DFT results

Calculations on Cs2Hg6S7 (P42nm) (geometry: r2SCAN-rVV10) with hybrid DFT (HSE06) yield a calculated least direct gap of 1.53 eV. In the lab, it shows a band gap of 1.61 eV.
Calculations on CuAu4ZnAl2 (R-3m) with DFT (r2SCAN) yield a resistivity times mean free path along worst axis of 9.87 ×10⁻¹⁶ Ω m².
With DFT (r2SCAN), we obtain for LaNi2Ge3 (I4/mmm) a reflectance (450 nm) of 44 %, a reflectance (550 nm) of 45 %, a reflectance (633 nm) of 47 % and a reflectance (650 nm) of 48 %.
Calculations on Al4NP2Bi (P-4m2) with DFT-PBEsol yield a bulk modulus of 84 GPa.